Calculated properties

crystal, space group, case, theory, remark, result, lab value
Ba(AsF6)2, P-1, -, r²SCAN+rVV10, -, electric field gradient (EFG) Vzz at barium nuclei -1.14 ×10²¹ V/m²; Ba-site field-gradient asymmetry parameter 0.95; unsigned quadrupole coupling constant (QCC) of Ba 6.52 MHz; frequency of the uppermost Ba NQR line 3.72 MHz; electric field gradient (EFG) Vzz at arsenic nuclei -1.85 ×10²¹ V/m²; As-site field-gradient asymmetry parameter 0.69, -
Zr₃N, "R3̄c, No. 167", -, r²SCAN, -, imaginary part of the interband dielectric function averaged over 800–2500 nm 30.1; spectrally averaged (700–1350 nm) volume-normalised absorption of a small nanosphere in water 5.0 μm² per μm³; spectrally averaged (400–700 nm) volume-normalised absorption of a small nanosphere in water 15.8 μm² per μm³, -
rutile magnesium difluoride, "P4₂/mnm, No. 136", -, r²SCAN, -, mean static relative permittivity εs 5.0; mean polar phonon frequency 70 meV; ⟨ħω_ph⟩ 41 meV, static permittivity = 5.1
Y4HfN5, I4, -, r²SCAN, the crystal is unstable, driving force (−ΔE) for reaction with solid copper 0.09 eV per Cu atom, -
SrCa₂Hf₂O₇, "Cmc2₁, No. 36", -, HSE, -, magnetic moment 0.0 Bohr magnetons per atom, -
Li₂UCl₆, "P3̄1m, No. 162", -, r²SCAN, the magnetic order is undecided, site magnetic moment (max.) 1.89 Bohr magnetons; saturation magnetization 0.11 T; energetic preference for ferromagnetism over the lowest-lying alternative ordering 0.0 meV per magnetic atom, -
YHf₃Zr₂N₆, "C2/m, No. 12", -, r²SCAN, -, "plasma frequency ωp 5.11 eV; root-mean-square Fermi velocity 6.68 ×10⁵ m/s; bulk resistivity × electron mean free path 13.7 ×10⁻¹⁶ Ω m²; smallest intraband plasma frequency 3.88 eV; ωp,max 5.95 eV; ρλ product along the best axis 10.8 ×10⁻¹⁶ Ω m²", -
InCuFe₂S₄, "I4̄2m, No. 121", (001) plane strained biaxially by +0.75%, PBEsol+DMFT, -, maximum long-time d-shell magnetic moment in the paramagnetic phase 2.888 Bohr magnetons; largest instantaneous d-shell moment m_inst 3.032 Bohr magnetons, -
sillenite Bi₁₂GeO₂₀, -, "Cl_O, Wyckoff position 8c at (0.3, 0.3, 0.3), growth conditions giving the defect its lowest formation energy", r²SCAN with HSE06 band edges, further charges may be stable, "formation energy (charge +1, Fermi level at VBM) -0.83 eV", -
NbTe2, R3m, "Te 3d core level, reference: NiTe2, in space group 164", r²SCAN, -, electron binding energy with the Fermi level taken as zero 572.06 eV; binding energy shift ΔEB -0.56 eV; core-level shift in the initial-state approximation -1.03 eV; relaxation contribution to the binding energy shift 0.47 eV, -
monoclinic Pd₇Se₂(101̄)/tetragonal TiAl₃(001) stack, -, -, r²SCAN+rVV10, -, separation work 4.09 J m⁻²; shortest interfacial contact distance 2.44 angstrom; contact potential difference 0.825 eV, -
Ca₆Ag₂N, "P2₁/c, No. 14", -, r²SCAN, -, average Bader charge of Ca 1.24 e; average Bader charge of Ag -2.67 e; average Bader charge of N -2.11 e, -
caesium graphite, "Cmmm, No. 65", -, r²SCAN, -, modulus of rigidity 68 GPa; Young's modulus 167 GPa, -
ordered In₀.₅Al₀.₅Sb, "P4̄m2, No. 115", "aluminum vacancy hopping, ion charge: 3, path: the easiest", HSE06 on a learned potential's paths, -, Em 1.89 eV, -
aluminium orthovanadate, "Cmcm, No. 63", -, GGA-PBEsol, -, mean electronic dielectric constant ε∞ 4.122; long-wavelength index of refraction (isotropic average) 2.030, -
Zr₆TaZn₅, "Immm, No. 71", -, r²SCAN, -, N_4d(EF) of Zr in states/(eV·Zr atom) 1.13; N_5d(EF) of Ta in states/(eV·Ta atom) 1.62; N_3d(EF) of Zn in states/(eV·Zn atom) 0.018, -
BaSr₂GaO₄F, "I4/mcm, No. 140", -, r²SCAN, -, ab-plane hole mass 4.1 m₀; mh* (∥ c) 2.0 m₀, -
YRu₂Si₂, "I4/mmm, No. 139", -, r²SCAN, -, electric field gradient (EFG) Vzz at yttrium nuclei -9.42 ×10²¹ V/m²; Y-site field-gradient asymmetry parameter 0.00; electric field gradient (EFG) Vzz at ruthenium nuclei 6.22 ×10²¹ V/m²; Ru-site field-gradient asymmetry parameter 0.00; unsigned quadrupole coupling constant (QCC) of Ru 69.2 MHz; frequency of the uppermost Ru NQR line 20.8 MHz, -
zirconium(I) chloride, "R3̄m, No. 166", -, r²SCAN+rVV10, -, solar absorptance of an opaque sample 65 %; visible light transmittance of a 10 nm film 43 %; energy width ΔE of the hyperbolic window 0.00 eV; average interband ε₂ between 800 and 2500 nm 6.4, -
lutetium disilicate, "C2/m, No. 12", "Lu 4d photoelectron line, reference: lutetium, in space group 194", r²SCAN, -, binding energy shift ΔEB -1.19 eV; core-level shift in the initial-state approximation -3.68 eV; relaxation contribution to the binding energy shift 2.49 eV, -
BaSr₂AlO₄F, "I4/mcm, No. 140", p-type transport, r²SCAN+SOC, -, thermoelectric power (TEP) at 900 K with doping of 1e+18 per cubic centimetre 791 μV K⁻¹; thermoelectric power (TEP) at 900 K with doping of 1e+19 per cubic centimetre 592 μV K⁻¹; thermoelectric power (TEP) at 900 K with doping of 1e+20 per cubic centimetre 394 μV K⁻¹; thermoelectric power (TEP) at 900 K with doping of 1e+21 per cubic centimetre 197 μV K⁻¹, -
Cu₂Au₃Zn, "Cmmm, No. 65", -, r²SCAN, -, DOS(EF) 0.29 per eV per atom, -
Ag₂Au₃Zn₈, "C2/m, No. 12", -, r²SCAN, -, nearest-neighbour spacing d(Zn–Zn) 2.61 angstrom; closest Ag–Zn contact distance 2.63 angstrom; closest Au–Zn contact distance 2.64 angstrom, -
Y2Ni5Zn5, Pmmm, -, r²SCAN, -, "plasma frequency ωp 4.49 eV; root-mean-square Fermi velocity 4.74 ×10⁵ m/s; bulk resistivity × electron mean free path 12.6 ×10⁻¹⁶ Ω m²; smallest intraband plasma frequency 3.75 eV; ωp,max 5.41 eV; ρλ product along the best axis 8.59 ×10⁻¹⁶ Ω m²", -
LaPdAuGa₂, "P4/nmm, No. 129", -, r²SCAN, -, N_5d(EF) of La in states/(eV·La atom) 0.84; N_4f(EF) of La in states/(eV·La atom) 0.079; N_4d(EF) of Pd in states/(eV·Pd atom) 0.28; N_5d(EF) of Au in states/(eV·Au atom) 0.091; N_4s(EF) of Ga in states/(eV·Ga atom) 0.048; N_4p(EF) of Ga in states/(eV·Ga atom) 0.50, -
FeNiAu, "Imm2, No. 44", -, r²SCAN, -, N_3d(EF) of Fe in states/(eV·Fe atom) 0.61; N_3d(EF) of Ni in states/(eV·Ni atom) 0.49; N_5d(EF) of Au in states/(eV·Au atom) 0.070, -
SrGd₂O₄, "Pnma, No. 62", T = 300 K, r²SCAN, -, heat-carrier mean free path (median) 18 nm; median phonon group velocity (heat-carrying modes) 2.5 km/s; median phonon scattering time for heat-carrying modes 6.3 ps, -
CoSb3(PO4)6, P1, 121Sb Mössbauer spectrum, r²SCAN, -, average isomer shift relative to InSb 9.79 mm/s, -
ordered ReTe₀.₅SeS₀.₅, "P1̄, No. 2", -, r²SCAN+rVV10, -, E_above_hull 25 meV per atom; cohesive energy 4.93 eV atom⁻¹; ρ 8.83 g cm⁻³; E_form (SOC) -0.398 eV atom⁻¹, -
Rh₂CuAl₃, "P4/mmm, No. 123", -, r²SCAN, -, mean Rh Bader volume 22.0 Å3; mean Cu Bader volume 17.3 Å3; mean Al Bader volume 5.8 Å3, -
HfTi₂Al₂, "P4/mbm, No. 127", -, r²SCAN, -, d ln M/d ln V 2.40; hydrostatic bulk modulus 113 GPa, -
Hf₃WC₄, "C2/m, No. 12", -, GGA-PBEsol, -, ΔEf -0.8 eV atom⁻¹, -